According to r2SCAN+rVV10, ZrPtS$_{3}$Se (space group Pm) has a volume of the conventional unit cell (6 atoms) of 129.3 Å³ and a volume per atom of 21.55 Å³.
At the r2SCAN level, WFe4CoAl4 (space group P4/m) shows a volume of the conventional unit cell of 117.5 Å³, a number of atoms in the cell of 10 and a volume per atom of 11.75 Å³.